Computed values

| Crystal | Space group | Theory | Remark | Result |
|---|---|---|---|---|
| Ti3GeC | Cmcm | r2SCAN | - | cell volume (Z = 4) 277.0 Å³ |
| Cu6GeO8 | R-3m, no. 166 | r2SCAN+U | - | cell volume (hexagonal axes) 562.0 Å³; number of atoms in the cell 45 |
| ScCu2InO4 | P-3m1 | r2SCAN+D3(BJ)-ATM | - | cell volume (Z = 1) 104.7 Å³ |
| NiAu6Nb | P4/mmm, no. 123 | PET-OMat-S (machine-learned potential) | - | cell volume (Z = 1) 137.1 Å³ |
| AgCo3Mo2 | P-6m2, no. 187 | MACE-MPA-0 (machine-learned potential) | - | cell volume (6 atoms) 81.68 Å³ |
| SnMgLi2Se4 | I-4, no. 82 | MACE-MPA-0 (machine-learned potential) | - | cell volume 424.3 Å³; number of atoms in the cell 16 |
| Ta3AlC2 | P63/mmc | r2SCAN | - | cell volume 158.4 Å³; number of formula units Z 2 |
| PtNa2H4 | I4/mmm, no. 139 | HSE06 | - | cell volume 184.4 Å³; number of atoms in the cell 14 |
| Sc2BaAs2 | I4/mmm, no. 139 | PBEsol | - | cell volume 257.2 Å³; number of atoms in the cell 10 |
| Zr8O2N3 | C2/m | HSE06 | - | cell volume 380.6 Å³; number of atoms in the cell 26 |
| AlInS3 | P6_1, no. 169 | HSE06 | - | cell volume 754.2 Å³; number of formula units Z 6 |
| VBrCl | Cm, no. 8 | MACE-MPA-0+D3(BJ) (machine-learned potential) | doubtful | cell volume (6 atoms) 138.3 Å³ |
| SiGe | R3m | MACE-MPA-0 (machine-learned potential) | - | cell volume (hexagonal axes) 522.4 Å³; number of formula units Z 12 |
| KCuHg2Cl8 | P-1 | r2SCAN+rVV10 | - | cell volume 331.4 Å³; number of atoms in the cell 12 |
| Sn2PtS3Se3 | P3m1, no. 156 | LDA | doubtful: it relaxed to a cell whose proportions differ from the given one's by over 8% | cell volume 191.6 Å³; number of atoms in the cell 9 |
| NiRuSc2 | P4/mmm, no. 123 | vdW-DF-cx | - | cell volume 62.80 Å³; number of atoms in the cell 4 |
| ordered GeSe0.5S1.5 | P222_1, no. 17 | r2SCAN | - | cell volume (12 atoms) 303.4 Å³ |
| Ir4MnTa3 | Cmmm, no. 65 | PBEsol | - | cell volume (16 atoms) 239.6 Å³; volume per atom 14.97 Å³ |
| ordered Sn2.5Si1.5C | Imm2, no. 44 | PBEsol | - | cell volume 451.7 Å³; number of atoms in the cell 20; volume per atom 22.59 Å³ |
| corundum-type In2O3 | - | SevenNet-l3i5 (machine-learned potential) | - | cell volume (hexagonal axes, 30 atoms) 398.2 Å³; volume per atom 13.27 Å³ |
| Mg3ZnGa2Al3 | P-62m | r2SCAN+SOC | - | cell volume (9 atoms) 161.0 Å³ |
| Y4N3 | Pm-3m, no. 221 | HSE06 | - | cell volume 116.7 Å³; number of atoms in the cell 7; volume per atom 16.67 Å³ |
| PtSi2 | Fm-3m, no. 225 | SCAN | - | cell volume (12 atoms) 187.5 Å³ |
| VSi2 | Cmcm, no. 63 | r2SCAN | - | cell volume 154.7 Å³; number of atoms in the cell 12 |
| KCuThSe3 | Cmcm | rev-vdW-DF2 | - | cell volume 651.6 Å³; number of atoms in the cell 24; volume per atom 27.15 Å³ |
| rock-salt AlAs | Fm-3m | PBE | - | cell volume 149.3 Å³; number of formula units Z 4; volume per atom 18.66 Å³ |
| ordered AgInS0.5Te0.5Se | C2, no. 5 | r2SCAN | - | cell volume 456.2 Å³; number of atoms in the cell 16; volume per atom 28.51 Å³ |
| SrAg2ZnAl | Imm2 | r2SCAN | - | cell volume (Z = 2) 219.2 Å³; volume per atom 21.92 Å³ |
| Zn2Pt3Ba | P6/mmm, no. 191 | r2SCAN | - | cell volume 112.9 Å³; number of atoms in the cell 6 |
| YFBr2 | P6_3/mmc, no. 194 | vdW-DF3-opt1 | - | cell volume (8 atoms) 186.1 Å³ |
| CoNi | P4/nmm | EAM (force field) | - | cell volume (4 atoms) 46.33 Å³ |
| Ga2CuHf | P4/mmm, no. 123 | r2SCAN | - | cell volume 62.47 Å³; number of atoms in the cell 4; volume per atom 15.62 Å³ |